Calculated properties

1. tetragonal La₂Pd₄Ge₃As in P4mm: r²SCAN CIELAB lightness L* 73, CIELAB a* (+ red, − green) -3, b* coordinate in CIELAB colour space 6, C* value in CIELAB color space 7